Calculated properties

| formula | space group | theory | result |
|---|---|---|---|
| orthorhombic GaTlO2 | Ima2, #46 | r2SCAN+rVV10 | unit cell volume 246.4 Å³; number of formula units Z 4 |
| L12 Co3Cr | - | PBEsol | conventional cell volume (4 atoms) 40.88 Å³; volume per atom 10.22 Å³ |